Computed values

AM05 predicts that Te on the Br site (Te_Br) in RbMgSbBr6 in P312, no. 149 (16.7% Te doping) (remark: doubtful: the k-mesh, or the interpolation on it, may be too coarse) has a M_tot per cell of 0.500 μB and a largest local spin magnetic moment μ_spin of 0.182 μB.